First-principles data

| Compound | Space group | Theory | Result |
|---|---|---|---|
| Li₃NiH₃ | P4/mmm | r²SCAN | volume of the conventional unit cell (Z = 1) 58.31 Å³; volume per atom 8.330 Å³ |
| alpha-quartz germanium dioxide | P3₂21 | MACE-MPA-0 (machine-learned potential) | volume of the unit cell (Z = 3) 129.3 Å³ |